DFT results

At the DFT-HSE06 level, a missing oxygen atom (v_O) in a-Zr33.33O66.67 (site-averaged) (remark: this method failed its lab check; a learned potential made the glass) shows a (+2/-1) charge transition level above the VBM of 4.41 eV and a (+2/-1) charge transition level below the CBM of 0.80 eV.

At the r²SCAN shifted to the HSE06 gap level, Cs2SnAs2O6 (space group P-3m1, no. 164) shows a threshold energy for direct absorption of 1 per micrometer of 4.32 eV, a calculated E_onset − Eg of 0.62 eV, a threshold energy for direct absorption of 10 per micrometer of 5.14 eV, an absorption coefficient at 589 nm from direct transitions of 0.00 per μm and a maximum theoretical PV efficiency for a 0.5-micrometer-thick absorber (direct absorption only) of 0.0 %.